Calculations on La₆In₂NO (space group Fm3̄m, No. 225) with r2SCAN yield a lowest optical phonon frequency at Γ (imaginary shown as negative) of 49.61 cm^-1.

With r2SCAN+rVV10, we obtain for TlCdSbCl₆ (space group P312, No. 149) a m_e* of 1.20 m₀.